{"formula": "Pb(SCN)Cl", "sg": "Pnma", "xc": "r²SCAN", "elastic stiffness C11 [GPa]": 72.7, "elastic stiffness C12 [GPa]": 25.9, "elastic stiffness C13 [GPa]": 20.2, "elastic stiffness C22 [GPa]": 47.4, "elastic stiffness C23 [GPa]": 22.4, "elastic stiffness C33 [GPa]": 36.4}
{"formula": "InAl₂AsP₂", "sg": "P3m1", "xc": "PET-MAD-S 1.6 (machine-learned potential)", "lowest zone-center optical phonon frequency (negative if imaginary) [cm⁻¹]": 57.01}
{"formula": "BaNi₃V₂O₈(OH)₂", "sg": "R-3m", "xc": "r2SCAN+U", "remark": "without LO-TO splitting", "top zone-centre optical mode [cm⁻¹]": 3258}
{"formula": "C₈H₂₂I₄N₂Pb", "sg": "P2₁/c", "xc": "r2SCAN+rVV10 shifted to the HSE06 gap", "refractive index n (λ → ∞)": 1.93, "ε_inf": 3.74, "real part of the complex refractive index at 589 nm": 2.04, "long-wavelength birefringence": 0.047, "optical birefringence at 589 nm": 0.083, "Abbe number": 9.9}
{"formula": "Sc₂TeSe₂", "sg": "Immm", "case": "selenium vacancy (V_Se)", "xc": "HSE06", "remark": "further charges may be stable", "(2+/0) transition level above the valence band [eV]": 1.17, "(2+/0) transition level below the conduction band [eV]": 0.17}
{"formula": "Y₆Al₂CrN₃", "sg": "C2/m", "xc": "r²SCAN", "remark": "not the ground state", "ΔHf [eV atom⁻¹]": -0.94}
{"formula": "Au3NbSe3Te", "sg": "R3m", "xc": "r2SCAN+D3(BJ)-ATM", "lowest zone-center optical phonon frequency (negative if imaginary) [cm⁻¹]": 28.84, "one-third of the trace of the high-frequency dielectric tensor": 8.497, "n_avg (long-wavelength limit, mean over directions)": 2.915}
{"formula": "Ca₂Mg₂GeSi", "sg": "P4mm", "xc": "r2SCAN + SOC", "valence-band spin-splitting energy [meV]": 0.00, "conduction-band spin splitting [meV]": 0.00}